[mBEEF] InGa2Zn intermetallic (R-3m) (remark: doubtful: the cell isn't fully relaxed): cell volume V (hexagonal axes, Z = 3) = 234.8 Å³, volume per atom = 19.56 Å³
[DFT-HSE06] K4ZnCdPbSn (Cm): cell volume V = 607.2 Å³, number of atoms in the cell = 16
[r2SCAN-L] Ba2P2O5 (P4/mmm): cell volume V = 125.5 Å³, number of atoms in the cell = 9, volume per atom = 13.95 Å³
[DFT-r2SCAN] Mg2ScWO6 (C2/m): cell volume V (Z = 2) = 221.5 Å³
[DFT-PBE] ZrBH (P6_3/mmc): cell volume V = 116.4 Å³, number of formula units Z = 4
[DFT (LDA)] C10H8BI2N2 (P-1): cell volume V = 547.8 Å³, number of atoms in the cell = 46
[DFT-PBEsol] ZrSi2N4 (P2_1/m): cell volume V = 173.1 Å³, number of atoms in the cell = 14, volume per atom = 12.36 Å³
[SevenNet-0 (machine-learned potential)] NbRuCu4 intermetallic (F-43m): cell volume V = 311.4 Å³, number of atoms in the cell = 24
[DFT-PBE] beta-MoGe2 (I4/mmm): cell volume V (6 atoms) = 92.09 Å³
[DFT-PBEsol] magnesium carbide Mg2C3 (C2/m): cell volume V = 107.8 Å³, number of atoms in the cell = 10, volume per atom = 10.79 Å³
[r2SCAN+rVV10] ZrHSe (P-6m2): cell volume V = 42.48 Å³, number of formula units Z = 1, volume per atom = 14.16 Å³
[PET-MAD-S 1.6 (machine-learned potential)] calcium lead selenide CaPbSe2 (Cmmm): cell volume V (8 atoms) = 224.2 Å³
[SevenNet-l3i5 (machine-learned potential)] Sr2La2O2Te3 (C2/m): cell volume V = 541.0 Å³, number of formula units Z = 2
[LC-ωPBE] indium oxide In2O3 (C2/m): cell volume V = 357.8 Å³, number of atoms in the cell = 30
[PBE+D3(BJ)] MoSSe (P-3m1): cell volume V = 221.6 Å³, number of formula units Z = 4
[DFT-PBEsol] sodium lithium telluride NaLiTe2 (P3m1): cell volume V (8 atoms) = 223.4 Å³
[PET-MAD-S 1.6 (machine-learned potential)] B3NPAs (P3m1): cell volume V (6 atoms) = 62.71 Å³
[DFT-PBE] ScBN2 (P3m1): cell volume V (4 atoms) = 41.12 Å³
[DFT-r2SCAN] lanthanum yttrium gallium oxide La5Y2Ga7O21 (R3): cell volume V (hexagonal axes) = 2438 Å³, number of formula units Z = 6
[r2SCAN+rVV10] Ca3As2P (P-62m): cell volume V (12 atoms) = 302.5 Å³
[r2SCAN+U] tin tungsten oxide SnWO4 (P2/c): cell volume V = 187.9 Å³, number of atoms in the cell = 12
[DFT-r2SCAN] MnNi6Cd (P4/mmm): cell volume V = 95.29 Å³, number of formula units Z = 1
[DFT-PBEsol] tetragonal AgInS2: cell volume V (Z = 4) = 381.6 Å³
[MACE-MPA-0+D3(BJ) (machine-learned potential)] cadmium mercury beryllium telluride CdHg3BeTe5 (R3m): cell volume V (hexagonal axes) = 974.9 Å³, number of formula units Z = 3, volume per atom = 32.50 Å³